Ru$_2$CoAl$_4$ (R-3m) | PBEsol | unit cell volume (hexagonal axes): 294.9 Å³ | number of formula units Z: 3 | volume per atom: 14.04 Å³
Cu$_2$TeBr$_6$ (R-3) | r2SCAN+D3(BJ) | volume of the conventional unit cell (hexagonal axes): 754.5 Å³ | number of formula units Z: 3 | volume per atom: 27.95 Å³
NaAlSi (P4/nmm) | r2SCAN | unit cell volume: 123.7 Å³ | number of formula units Z: 2
CrSi2-type tantalum digermanide | r2SCAN | unit-cell volume (9 atoms): 144.2 Å³ | volume per atom: 16.02 Å³
LiZr$_2$N$_3$ (Immm) | r2SCAN | cell volume V: 140.5 Å³ | number of formula units Z: 2 | volume per atom: 11.71 Å³
LaCu$_3$Ga$_2$ (P6$_3$/mmc) | r2SCAN | cell volume V (12 atoms): 208.8 Å³
lanthanum oxyselenide (P-3m1) | CHGNet 0.3.0 (machine-learned potential) | unit cell volume: 105.9 Å³ | number of atoms in the cell: 5
Mg$_2$ScS$_3$ (P-3m1) | r2SCAN | unit cell volume: 105.9 Å³ | number of atoms in the cell: 6 | volume per atom: 17.65 Å³